Calculated properties

PET-OMat-S (machine-learned potential) run on IrNi2MgB (space group P4/mmm) (remark: without LO-TO splitting) finished: top zone-centre optical mode = 710 cm^-1
r2SCAN run on ordered Ta1.5Nb0.5CAs (space group P3m1) finished: Ta 5d orbital occupancy per atom = 3.9, EF-referenced center of mass of the occupied Ta 5d partial DOS = -4.17 eV, Nb 4d orbital occupancy per atom = 4.2, EF-referenced center of mass of the occupied Nb 4d partial DOS = -3.87 eV, C 2p orbital occupancy per atom = 3.3, EF-referenced center of mass of the occupied C 2p partial DOS = -5.21 eV
r²SCAN+rVV10 run on tetragonal SnO2(100) covered by hexagonal MnSb(10-10) (remark: this method failed a lab check: work of separation) finished: ideal work of separation (W_sep) = 0.94 J/m^2
r²SCAN+rVV10 run on HgAl2S4 (space group Fd-3m) finished: magnetic moment = 0.0 μ_B/atom
r2SCAN run on ZrPd9Al2 (space group P4/mmm) finished: ħω_p = 3.64 eV, rms band velocity at the Fermi level = 3.84 ×10⁵ m/s, ρ0λ product = 16.8 ×10⁻¹⁶ Ω m², min. plasma freq. = 2.94 eV, maximum plasma frequency = 3.94 eV, figure of merit ρλ along the optimal transport axis = 15.6 ×10⁻¹⁶ Ω m²
r2SCAN run on CaAg4Au4 (space group I4/mmm) finished: density of states at the Fermi level with spin-orbit coupling = 0.32 per eV per atom
r2SCAN run on Hf3CoBi (space group P21/m) finished: density of states at the Fermi level with spin-orbit coupling = 0.69 per eV per atom
r2SCAN run on Na3Mn2PuSe6 (space group C2/m) finished: worst-axis ρ0λ = 251 ×10⁻¹⁶ Ω m², current spin polarization = 100 %
HSE06 run on La3NSe3 (space group C2/m) finished: theoretical electronic band gap = 2.2 eV
r2SCAN run on MgAl3 (space group Pm-3m), spin-orbit: if heavy finished: ωln = 25.1 meV, defect-free London length λL calculated with r2SCAN, including the spin-orbit correction if any = 24 nm, ξ0 (clean limit, r2SCAN + any SOC correction) = 3773 nm, product λ⟨ω²⟩ of EPC constant and mean square phonon frequency in r2SCAN, with any SOC correction = 301 meV²
HSE06 run on Dy2SiAt2 (space group R-3m) (remark: 4f levels left out) finished: theoretical electronic band gap = 0.4 eV
r2SCAN run on Hf2NbZn (space group P4/mmm) finished: magnitude of e²qQ/h at the Nb site = 60.6 MHz, frequency of the uppermost Nb NQR line = 10.1 MHz, Zn-site Vzz = -2.66 ×10²¹ V/m², zinc electric field gradient (EFG) asymmetry parameter = 0.00, magnitude of e²qQ/h at the Zn site = 7.85 MHz, frequency of the uppermost Zn NQR line = 2.36 MHz
r2SCAN run on TiCrAl6 (space group P4/mmm) finished: cell volume per atom = 15 Å³ per atom
HSE03 run on AlTa2W5 (space group Pm) finished: DOS within ~0.2 eV of EF = 0.483 states/eV per atom
r²SCAN+rVV10 with HSE06 band edges run on ordered Ba0.5Ca0.5Te2 (space group P4/nbm), I at the Te position, growth conditions giving the lowest defect formation energy finished: defect formation energy at mid-gap = 1.22 eV
HSE06 run on KNdS2 (space group R-3m) finished: high-frequency relative permittivity = 4.42, index of refraction (n) = 2.10, birefringence magnitude = 0.258, optical reflectivity at photon energies below Eg = 0.126, electronic polarizability = 13.9 Å³ per formula unit
r2SCAN run on Mg2InSbO6 (space group R3), at 300 K finished: intragrain lattice thermal conductivity along a for a grain size of 100 nm = 6.1 W m⁻¹ K⁻¹, lattice thermal conductivity κL of an individual 100 nm crystallite along the b axis = 6.1 W m⁻¹ K⁻¹, phonon thermal conductivity in the c direction inside one 100 nm grain = 6.3 W m⁻¹ K⁻¹
LDA run on SrZrPd2 (space group P4/mmm), (110) face, slab thickness = 9.6 Å finished: work function φ = 2.4 eV
r2SCAN run on Zr3Ir2RhAl3 (space group P-62m) finished: cell volume per atom = 17 Å³ per atom
r2SCAN run on Ba2Pd2Au (space group Immm) finished: average QTAIM charge of Ba = 1.21 e, average QTAIM charge of Pd = -0.78 e, average QTAIM charge of Au = -0.85 e
r²SCAN+rVV10 run on La3GdO (space group Pm-3m), (100) face finished: γ_surf = 1.0 J/m^2
r2SCAN run on CoIr (space group Pmmn) finished: ħω_p = 4.90 eV, rms band velocity at the Fermi level = 3.31 ×10⁵ m/s, ρ0λ product = 7.61 ×10⁻¹⁶ Ω m², min. plasma freq. = 3.94 eV, maximum plasma frequency = 5.96 eV, figure of merit ρλ along the optimal transport axis = 5.48 ×10⁻¹⁶ Ω m²
r²SCAN + spin-orbit coupling run on C13H8ClNO3 (space group P-1) finished: spin splitting of the valence band = 0.00 meV, valence-band linear Rashba/Dresselhaus spin-splitting coefficient = 0.00 eV Å, conduction-electron spin splitting = 0.00 meV, linear spin-splitting coefficient of the conduction band = 0.00 eV Å
r2SCAN run on LiCa3P2H (space group Pnma) finished: Bader volume averaged over Li sites = 3.4 Å^3, Bader volume averaged over Ca sites = 14.2 Å^3, Bader volume averaged over P sites = 39.1 Å^3, Bader volume averaged over H sites = 11.2 Å^3
HSE06 + spin-orbit coupling run on InSbS (space group C2/m), electrons in the conduction band finished: maximum S²σ/τ at 300 K for abs(S) ≥ 100 μV/K = 3.6 ×10¹⁰ W/(m K² s), maximum S²σ/τ at 600 K for abs(S) ≥ 100 μV/K = 11 ×10¹⁰ W/(m K² s), maximum S²σ/τ at 900 K for abs(S) ≥ 100 μV/K = 51 ×10¹⁰ W/(m K² s)
r²SCAN+rVV10 run on hexagonal Mg(0001) covered by cubic LaSn3(111) finished: ideal work of separation (W_sep) = 1.18 J/m^2, closest atomic contact across the interface = 2.89 Å, interfacial contact potential = -0.161 eV
r²SCAN+rVV10 with HSE06 band edges run on hexagonal Zn(0001)/cubic Na2Se(111) contact (remark: this method failed a lab check: a barrier's change between two metals on one substrate) finished: n-type Schottky barrier = 1.09 eV, p-type Schottky barrier = 1.85 eV
r2SCAN run on Ruddlesden-Popper SrGd2Al2O7 (remark: without LO-TO splitting) finished: top zone-centre optical mode = 715 cm^-1
r2SCAN run on La2Ru2Zn2C (space group C2/m) finished: real part of the dielectric constant at a wavelength of 633 nm = 1.7, imaginary part of the dielectric constant at a wavelength of 633 nm = 20
r²SCAN + spin-orbit coupling run on K3Y2ScSe6 (space group C2/m) finished: spin splitting of the valence band = 0.00 meV, valence-band linear Rashba/Dresselhaus spin-splitting coefficient = 0.00 eV Å, conduction-electron spin splitting = 0.00 meV, linear spin-splitting coefficient of the conduction band = 0.00 eV Å
LDA run on Ti2SiSbTe2 (space group P-4m2) finished: heat of formation = -0.5 eV per atom
r2SCAN run on V3Ru7 (space group Immm) finished: hyperbolic bandwidth = 0.00 eV, ⟨ε2^inter⟩ (800–2500 nm) = 77